Simulation summary

According to r2SCAN, SrMn2P2 (P-3m1) has a unit-cell volume (5 atoms) of 105.8 Å³ and a volume per atom of 21.15 Å³. According to HSEsol, Ca₂AgGa (P4/mmm) has a unit-cell volume (4 atoms) of 97.48 Å³. At the HSEsol level, CsSi8H (P21/m) shows a unit-cell volume of 418.6 Å³, a number of atoms in the cell of 20 and a volume per atom of 20.93 Å³. At the rev-vdW-DF2 level, Ta4AlC3 (P63/mmc) shows a unit-cell volume (Z = 2) of 204.5 Å³. At the PBEsol level, scheelite-type BaMoO4 (I41/a) shows a unit-cell volume of 394.4 Å³, a number of atoms in the cell of 24 and a volume per atom of 16.44 Å³. According to PBE, Pb2SnS2Se (Cm) has a unit-cell volume (Z = 2) of 330.0 Å³. At the r2SCAN level, Ag₃In₂Ga (Cmcm) shows a unit-cell volume (Z = 4) of 489.1 Å³. At the r2SCAN level, Mn₅Fe₅Ga₂ (C2/m) shows a unit-cell volume (24 atoms) of 313.0 Å³. According to optB86b-vdW, Ru3Sn7 (Im-3m) has a unit-cell volume of 832.8 Å³, a number of formula units Z of 4 and a volume per atom of 20.82 Å³. According to MACE-MPA-0 (machine-learned potential), Pr2O2S (P-3m1) has a unit-cell volume (5 atoms) of 96.80 Å³. At the HSE06 level, YZrCu (P4/nmm) shows a unit-cell volume (6 atoms) of 137.1 Å³. At the PET-MAD-S 1.6 (machine-learned potential) level, GePb₃C₄ (R3m) shows a unit-cell volume (hexagonal axes, Z = 3) of 411.8 Å³ and a volume per atom of 17.16 Å³.